Computed values

compound & space group & case & method & remark & result \\
\hline
Heusler Co2MnGe (111) & - & a half-occupied layer of Mn termination above Co & r2SCAN & - & work function Φ 3.92 eV \\
2D heterostructure MgAl2S4/ZrS3 & - & - & r2SCAN+rVV10 with HSE06 band edges & this method failed a lab check: barrier for holes & valence band step from MgAl2S4 to ZrS3 -0.680 eV \\
Pb2Hf7O16 & #148 & - & r2SCAN, of the electrons alone, at long wavelengths & - & birefringence Δn 0.037; refractive index 2.210 \\
MgCoGaO4 & #91 & at 600 K & r2SCAN+U & - & lattice thermal conductivity along the a axis 21 W m⁻¹ K⁻¹; lattice thermal conductivity along the b axis 21 W m⁻¹ K⁻¹; lattice thermal conductivity along [001] 23 W m⁻¹ K⁻¹ \\
Ba6RhAg2Au & #14 & - & r2SCAN & - & ρλ along the worst axis 65.8 ×10⁻¹⁶ Ω m² \\
Y4MgGa3 & #123 & - & r2SCAN & - & ΔE_f -0.52 eV atom⁻¹ \\
SrHgF4 & P4/mmm & - & r2SCAN & - & E_above_hull 11 meV atom⁻¹; cohesive energy per atom 3.88 eV atom⁻¹; mass density 6.64 g/cm^3; formation energy per atom including spin-orbit coupling -2.905 eV atom⁻¹ \\
Na3Sc2TcO6 & C2/m & - & r2SCAN & - & electron DOS mass m_de 5.1 mₑ; effective density of states in the conduction band at 300 K 2.9e+20 per cm³; ΔE to next CB (same spin) 0.09 eV; hole effective mass 11 mₑ; m_h* (DOS) 15 mₑ; N_V (300 K) 1.4e+21 per cm³ \\
Ti6AsN4 & Cmcm & - & r2SCAN & - & real dielectric function ε_1(633 nm) -6.7; dielectric loss factor ε″ at 633 nm wavelength 21 \\
CaCuCl4 & #140 & - & AM05 & - & N(E) within ~0.4 eV of E_F 0.395 states/eV per atom \\
TlNiTcF6 & Imma & - & r2SCAN+U & - & energy separation to the next valence band of the same spin 0.77 eV \\
Cs4O (301) & #141 & - & r2SCAN+rVV10 & - & specific surface energy 0.09 J/m2 \\